Computed values

CuNiPt2 (space group P-1, triclinic)
functional: r²SCAN
remark: doubtful
mean atomic volume: 13.3 Å³ per atom

C-type indium metaphosphate (space group Cc, monoclinic)
functional: r²SCAN
m* of holes at 10° from the a-axis: 5.3 m₀
hole effective mass along b: 18 m₀
hole effective mass at 10° from the c* axis: 19 m₀

TiFeCoSi (space group I-4m2, tetragonal)
functional: PBEsol
theoretical electronic band gap: 0.00 eV

NiGeO2 (space group P21, monoclinic)
functional: a test of r2SCAN+U's magnetic order (no splitting calculated)
remark: not an altermagnet
HSE06 mean altermagnetic band splitting: 0.000 eV